Computed values

formula	space group	system	functional	result	observed
Al₂Mo₃Ti₃	R32	-	EAM (force field)	Hill shear modulus 57.34 GPa; Young's modulus E in the Hill approximation 152.0 GPa; C11 208.9 GPa; C12 95.23 GPa; C13 121.8 GPa; C33 218.3 GPa	-
AgGaRuTi	I4̄m2	on the lattice of TiRuAgAl	PET-MAD-S 1.6 (machine-learned potential)	Hill shear modulus 42.50 GPa; Young's modulus E in the Hill approximation 117.2 GPa; C11 202.0 GPa; C12 179.5 GPa; C13 119.8 GPa; C33 210.2 GPa	-
β-mercuric sulfide	-	-	PET-OMAD-S (machine-learned potential)	Hill shear modulus 14.14 GPa; Young's modulus E in the Hill approximation 39.27 GPa; C11 67.61 GPa; C12 53.82 GPa; C44 22.79 GPa; Poisson's ratio (Voigt–Reuss–Hill average) 0.388	C11 81.3 GPa (β, 300 K), C12 62.2 GPa (β, 300 K), C44 26.4 GPa (cubic)
half-Heusler BiNiY	F4̄3m	-	PET-OMAD-S (machine-learned potential)	Hill shear modulus 53.33 GPa; Young's modulus E in the Hill approximation 132.9 GPa; C11 178.8 GPa; C12 41.70 GPa; C44 45.06 GPa; Poisson's ratio (Voigt–Reuss–Hill average) 0.246	-